{"formula": "CuSnF6", "sg": "P-1, #2", "xc": "hybrid DFT (HSE06)", "theoretical minimum direct energy gap [eV]": 4.66, "theoretical Eg^SOC [eV]": 4.65}
{"formula": "CuIrTeO6", "sg": "P-31c", "xc": "DFT (r2SCAN)", "magnetization [T]": 0.23, "spin polarization ratio at the Fermi level [%]": -100}
{"formula": "Ca2NI", "sg": "P6_3/mmc, #194", "xc": "r2SCAN shifted to the HSE06 gap", "refractive index for 589 nm light polarised normal to the c axis": 2.32, "index of refraction for c-polarized light (589 nm)": 2.40}
{"formula": "Cu4CdZnSn2S8", "sg": "P-42m, #111", "case": "Fe_Sn, site 1d at 0.5 0.5 0, in the growth that favours it most", "xc": "r2SCAN with HSE06 band edges", "remark": "further charges may be stable", "formation energy in the 0 charge state with the Fermi level at the valence band maximum [eV]": 1.14, "formation energy in the -1 charge state with the Fermi level at the valence band maximum [eV]": 1.26, "formation energy in the -2 charge state with the Fermi level at the valence band maximum [eV]": 3.04}
{"formula": "ordered In0.5Al0.5As", "sg": "R3m, #160", "case": "V_Al", "xc": "r2SCAN+rVV10 with HSE06 band edges", "remark": "further charges may be stable", "full width at half maximum of the emission band at room temperature for hole capture at charge -1 [eV]": 0.23}
{"formula": "GdNiO2", "sg": "C2/m", "xc": "r2SCAN+U", "ratio of bulk modulus to shear modulus": 4.83, "speed of sound (longitudinal) [km/s]": 4.87, "shear wave velocity [km/s]": 1.96, "Debye velocity [km/s]": 2.22, "TD [K]": 262, "amorphous limit of the lattice thermal conductivity [W/mK]": 0.77}
{"formula": "RuRhPt6", "sg": "P4/mmm, #123", "xc": "DFT (r2SCAN)", "formation energy per atom [eV atom⁻¹]": 0.0}
{"formula": "LaIr6Sn4", "sg": "P-6m2, #187", "xc": "DFT (r2SCAN)", "density of states at the Fermi energy including spin-orbit interaction [per eV per atom]": 0.41}
{"formula": "AgAlCr4Te8", "sg": "F-43m, #216", "xc": "r2SCAN+rVV10", "E_above_hull [meV atom⁻¹]": 0.0, "E_coh [eV atom⁻¹]": 3.43, "density ρ [g cm⁻³]": 6.04, "formation energy with SOC [eV atom⁻¹]": -0.431}
{"formula": "V4GaC2As", "sg": "P-6m2, #187", "xc": "DFT (r2SCAN)", "V 3d PDOS at EF (states/eV/V atom)": 0.90, "Ga 4s PDOS at EF (states/eV/Ga atom)": 0.027, "Ga 4p PDOS at EF (states/eV/Ga atom)": 0.14, "C 2p PDOS at EF (states/eV/C atom)": 0.066, "As 4s PDOS at EF (states/eV/As atom)": 0.048, "As 4p PDOS at EF (states/eV/As atom)": 0.097}
{"formula": "Er2MgSe4", "sg": "Fd-3m", "xc": "r2SCAN+rVV10", "remark": "4f levels left out", "E_above_hull [meV atom⁻¹]": 4, "density ρ [g cm⁻³]": 5.91}
{"formula": "AcCr3(BO3)4", "sg": "R32, #155", "xc": "r2SCAN+U", "CBM effective mass [m₀]": 5.40}